| formula | symmetry | theory | remark | total magnetic moment [μB per formula unit] |
|---|---|---|---|---|
| monoclinic Mg₂Na₂O₃ | P2₁/c, No. 14 | r2SCAN meta-GGA | - | 0.00 |
| monoclinic ZrCrAgS₄ | P2/m, No. 10 | r2SCAN meta-GGA | other calculations of this phase find no net moment | 3.00 |
| RbGa2NbO6 | P6322 | r2SCAN+rVV10 | - | 0.00 |
| orthorhombic Nb₂AlCaO₆ | Imm2, No. 44 | r2SCAN meta-GGA | - | 0.00 |
| monoclinic Hg₅S₃ | C2, No. 5 | HSE06+D3 | - | 0.00 |
| Ca2MnNi2 | C2/m | DFT (PBEsol) | - | 0.00 |
| monoclinic BaSiP₂O₈ | C2/m, No. 12 | r2SCAN0 | - | 0.00 |
| orthorhombic indium oxyhydroxide (InO(OH)) | Pmn2₁, No. 31 | HSE06 hybrid DFT | - | 0.00 |